DFT results

Within DFT-r2SCAN, ZnAl in Cm is found to have an imaginary part of the interband dielectric function at 3 eV of 9.9 and an imaginary part of the interband dielectric function at 5 eV of 1.5.
Within DFT-r2SCAN, La2MgRh3As4 in P-4m2 is found to have an imaginary part of the interband dielectric function at 3 eV of 13 and an imaginary part of the interband dielectric function at 5 eV of 8.4.
Within r²SCAN+rVV10, WMoTe2S2 in P-6m2 is found to have an imaginary part of the interband dielectric function at 3 eV of 13 and an imaginary part of the interband dielectric function at 5 eV of 13.
Within DFT-r2SCAN, IrPt7 in Fm-3m is found to have an imaginary part of the interband dielectric function at 0.5 eV of 149, an imaginary part of the interband dielectric function at 0.75 eV of 69, an imaginary part of the interband dielectric function at 1 eV of 46, an imaginary part of the interband dielectric function at 1.25 eV of 37, an imaginary part of the interband dielectric function at 1.5 eV of 31 and an imaginary part of the interband dielectric function at 2 eV of 22.
Within DFT-r2SCAN, Ni6Zn5Sn in Cmmm is found to have an imaginary part of the interband dielectric function at 0.5 eV of 42, an imaginary part of the interband dielectric function at 0.75 eV of 29, an imaginary part of the interband dielectric function at 1 eV of 20, an imaginary part of the interband dielectric function at 1.25 eV of 17, an imaginary part of the interband dielectric function at 1.5 eV of 18 and an imaginary part of the interband dielectric function at 2 eV of 12.
Within r²SCAN+rVV10, ReOF3 in P42/mnm is found to have an imaginary part of the interband dielectric function at 0.5 eV of 0.15, an imaginary part of the interband dielectric function at 0.75 eV of 0.17, an imaginary part of the interband dielectric function at 1 eV of 0.06, an imaginary part of the interband dielectric function at 1.25 eV of 1.6, an imaginary part of the interband dielectric function at 1.5 eV of 7.4 and an imaginary part of the interband dielectric function at 2 eV of 0.32.
Within DFT-r2SCAN, Nb2PtZn3 in P63/mmc is found to have an imaginary part of the interband dielectric function at 0.5 eV of 77, an imaginary part of the interband dielectric function at 0.75 eV of 63, an imaginary part of the interband dielectric function at 1 eV of 48, an imaginary part of the interband dielectric function at 1.25 eV of 42, an imaginary part of the interband dielectric function at 1.5 eV of 30 and an imaginary part of the interband dielectric function at 2 eV of 21.
Within DFT-r2SCAN, LiCu6Al6 in Immm is found to have an imaginary part of the interband dielectric function at 3 eV of 17 and an imaginary part of the interband dielectric function at 5 eV of 5.4.